Calculated properties

| Crystal | Method | Result |
|---|---|---|
| gold(111) bonded to nickel monosilicide (111) (MnP structure) | r2SCAN+rVV10 | work of separation 2.33 J/m²; work of adhesion (at most twice the metal's surface energy) 2.33 J/m²; spacing 1.83 Å |
| ScAl₃N₄(010) [Cm] [wurtzite (11-20)] with an aluminum phosphide (110) [F-43m] overlayer | r2SCAN+rVV10 | work of separation 1.51 J/m²; shortest distance across 1.78 Å; interface dipole 1.95 eV |